[diffusion Monte Carlo on cohesion (with LDA's fixed nodes)] ZrCa2O4 (Pbam, no. 55): E_coh (DMC) = 6.53 eV atom⁻¹